First-principles data

monoclinic PbAtBr2 (C2/m, #12) was studied in r2SCAN+rVV10, where its barycentre of the filled part of the Br 4p band referenced to the valence band edge Ev equals -2.43 eV.